Crystal	Space group	Case	Theory	Result
CaAgScF6	P42nm, tetragonal	conduction-band electrons	r2SCAN + spin-orbit coupling	maximum PF/τ at 600 K 9.5 ×10¹⁰ W/(m K² s); maximum PF/τ at 900 K 16 ×10¹⁰ W/(m K² s)
Fe2CrAl	P4/mmm	-	r2SCAN meta-GGA	ε′(633 nm) 6.0; absorptive part ε2 of the complex permittivity for 633 nm light 27